{"formula": "(10-10) ThCu₃ surface", "sg": "No. 194", "xc": "the study of adsorption in HSE06+D4 (starting from r2SCAN's structures)", "adsorption energy of H by HSE06+D4 [eV]": -0.67}
{"formula": "Zr2N", "sg": "P-3m1", "case": "(0001) surface", "xc": "the study of adsorption in HSE06+D4 (starting from r2SCAN's structures)", "adsorption energy of H by HSE06+D4 [eV]": -1.54, "adsorption energy of Cl by HSE06+D4 [eV]": -3.14, "adsorption energy of H less that of Cl by HSE06+D4 [eV]": 1.60}